trigonal AlCaSiH (No. 156), p-type conduction by HSE06 + spin-orbit coupling → highest power factor over relaxation time (300 K) 5.4 ×10¹⁰ W/(m K² s), highest power factor over relaxation time (600 K) 21 ×10¹⁰ W/(m K² s), highest power factor over relaxation time (900 K) 48 ×10¹⁰ W/(m K² s)
orthorhombic GaPtCuO4 (No. 74), p-type conduction by r2SCAN + spin-orbit coupling (remark: The undoped crystal's own electrons and holes change the coefficient by 10 μV/K or more up to 10¹⁹ per cm³ at 600 K and up to 10²⁰ at 900 K, and the second set's often at heavier doping and lower temperature too. Those values, of which some even have their sign reversed, hang on the gap, and on giving electrons and holes the same relaxation time. r2SCAN usually makes a gap too narrow. HSE06 gives these bands a gap of 1.43 eV; The holes are so heavy that they may hop rather than move in bands, which the calculation assumes) → Seebeck coefficient at 900 K (doping 1e+18 per cm³) -305 μV/K, Seebeck coefficient at 900 K (doping 1e+19 per cm³) -291 μV/K, Seebeck coefficient at 900 K (doping 1e+20 per cm³) 27 μV/K, Seebeck coefficient at 900 K (doping 1e+21 per cm³) 278 μV/K
hexagonal InZn3Pd2 (No. 191) by r²SCAN (remark: metallic, and in good metals electrons carry most of the heat) → bulk over shear modulus 3.68, longitudinal sound speed 4.20 km/s, transverse sound speed 1.88 km/s, mean sound speed 2.12 km/s, Debye temperature 249 K, minimum lattice thermal conductivity 0.69 W/(m K)
NbBO4 (I41/amd), electrons by r2SCAN + spin-orbit coupling → Seebeck coefficient at 900 K (doping 1e+18 per cm³) -852 μV/K, Seebeck coefficient at 900 K (doping 1e+19 per cm³) -653 μV/K, Seebeck coefficient at 900 K (doping 1e+20 per cm³) -455 μV/K, Seebeck coefficient at 900 K (doping 1e+21 per cm³) -256 μV/K
Co2As2O5 (C2/c), double counting: following, bands: pbesol, kelvin: 600 by PBEsol+DMFT at 600 K → share of one kind of magnetic ion in the states at the poorer edge of the gap by DMFT 27 %
orthorhombic AmMn2LaO6 (No. 26) by r2SCAN+U → quadrupole coupling size (Mn) 5.97 MHz, highest NQR line (Mn) 1.76 MHz
F-43m SiGe(110) on Pm-3m KZnF3(100), fit 3 by r2SCAN+rVV10 with HSE06 band edges → valence offset (film less substrate) 3.50 eV, conduction offset (film less substrate) -1.87 eV
TcBr3 (Pmmn) by r2SCAN+rVV10 → elastic constant (C11) 79.1 GPa, elastic constant (C12) 7.4 GPa, elastic constant (C13) 7.3 GPa, elastic constant (C22) 27.0 GPa, elastic constant (C23) 7.4 GPa, elastic constant (C33) 26.7 GPa
monoclinic MnAsS4 (No. 12), at 300 K by r2SCAN+rVV10 → frequency below which heat is carried in 100 nm grains (50%) 95 cm-1, frequency below which heat is carried in 100 nm grains (90%) 189 cm-1
Fe5RhPt4 (Pmmm) by r²SCAN → sizes of spin moments (with spin-orbit coupling, Fe) 3.33 μB
orthorhombic AuF2 (gold difluoride) (No. 71) by r²SCAN → formation energy -0.93 eV/atom
CaNi2O4 (Pbcm) by r2SCAN+U → mean spins with what they induce (Ni) 1 μB
orthorhombic AlCo5Si2 (No. 71), double counting: fixed, bands: pbesol, kelvin: 600 by PBEsol+DMFT at 600 K with a fixed double counting, paramagnetic → paramagnet's gap by DMFT 0.0 eV, mass enhancement by DMFT 1.84, electronic heat capacity coefficient γ by DMFT, per formula unit 43.8 mJ/(mol K²), paramagnet's largest lasting local moment along one axis by DMFT 0.50 μB, largest instantaneous local moment along one axis by DMFT 1.48 μB
(021) monoclinic OsTh3Te2 surface (No. 12) by r2SCAN+rVV10 → work function 3.48 eV
Ni5PtSn2 (I4/mmm) by r²SCAN → unscreened plasma energy of free electrons 1.85 eV, lowest plasmon 16.08 eV, plasmonic quality −ε1/ε2 at 633 nm 0.50, sunlight absorbed by an opaque piece 35 %, daylight through a 10 nm film 23 %, width of hyperbolic range 0.00 eV
rhombohedral Zn7Se2Te5 (No. 160) by HSE06 → calculated band gap 1.50 eV
ZrW2O8 (P213), F on O's site, site 4a at 0.48 0.48 0.48 by HSE06 → transition level above valence band (+1/0) 4.01 eV, transition level below conduction band (+1/0) 1.17 eV, transition level above valence band (0/-1) 4.69 eV, transition level below conduction band (0/-1) 0.50 eV
K9BiP4S16 (P21212) by r2SCAN+rVV10 → electron density of states mass 8.4 m_e, effective density of conduction states at 300 K 6.1e+20 per cm³, distance to the next conduction band 0.00 eV, hole mass 4.5 m_e, hole density of states mass 3.7 m_e, effective density of valence states at 300 K 1.8e+20 per cm³
triclinic Cs10CrO5N15F (No. 1) by r2SCAN+rVV10 → calculated band gap 0.61 eV
tetragonal Ni2HfSi3 (No. 139) by r²SCAN → mean Bader charge (Hf) 1.77 e, mean Bader charge (Ni) -1.06 e, mean Bader charge (Si) 0.12 e
orthorhombic ordered Ge0.75Si0.25O2 (No. 71) by HSEsol → calculated least direct gap 4.77 eV, density 5.94 g/cm³, energy above competing phases 38 meV/atom
amorphous Ge–Sb–Te–Se (48 at.% Ge, 7 at.% Sb, 15 at.% Te and 30 at.% Se) by r2SCAN+rVV10 (remark: a learned potential made the glass) → density 5.170 g/cm³, Young's modulus 33.173 GPa, mean coordination 3.057, mean bond length 2.573 Å, formation energy -0.028 eV/atom
orthorhombic IrSc3O7 (No. 20), neutral Sc interstitial, 44-atom cell by HSE12s (remark: not the ground state) → net spin moment of the cell 5 μB, largest spin moment on one atom 0.867 μB
γ′-tetrairon nitride by r2SCAN + spin-orbit coupling → spin magnetisation 2.32 T; vs observed: saturation magnetisation 1.75 T (293 K)
Cs2NaInClF5 (I4mm) by HSE06+BSE → binding energy of the lowest direct exciton 1.470 eV, energy of the lowest bright exciton 4.518 eV, refractive index at 589 nm with excitons 1.622
orthorhombic Zr3CAs (No. 63) by r²SCAN → nearest neighbours (Zr–C) 2.30 Å, nearest neighbours (Zr–As) 2.74 Å
triclinic ordered Sr0.5Ca0.5SnCl4 (No. 2) by r2SCAN+rVV10 → nearest neighbours (Sn–Cl) 2.62 Å, nearest neighbours (Ca–Cl) 2.74 Å, nearest neighbours (Sr–Cl) 2.87 Å
NaBi2FeO6 (P21) by r2SCAN+U → shear modulus 56 GPa, Young's modulus 144 GPa
monoclinic Cd2Ge3O8 (No. 12) by r²SCAN → elastic constant (C46) -13.1 GPa
orthorhombic CoTaB (No. 59) by r2SCAN+rVV10 → largest atomic moment 1.14 μB, magnetisation 0.00 T, size of the spin polarisation at Fermi level 0.00 %, lead of parallel spins over the best other order -22 meV per magnetic atom
tetragonal Pt3NiSr2Si4 (No. 115) by r²SCAN → shear modulus 47.1 GPa, Young's modulus 125 GPa, Poisson ratio 0.33, density 8.64 g/cm³, hydrostatic bulk modulus 119 GPa, universal anisotropy index 0.80
film of cubic ZnTe(110) on tetragonal CdZnTe2(100) [zincblende (110)], lattice match 4 by HSE06 (remark: this method missed its lab check) → valence offset (film less substrate) -0.33 eV, conduction offset (film less substrate) 0.18 eV